{"formula": "GeIrSe", "sg": "P2₁", "case": "I substitutional on Se, position 2a, x/a = 0.15, y/b = 0.75, z/c = 0.62", "xc": "r2SCAN with HSE06 band edges", "remark": "further charges may be stable", "(+/0) donor level above the valence band [eV]": 1.24, "(+/0) donor level below the conduction band [eV]": 0.11}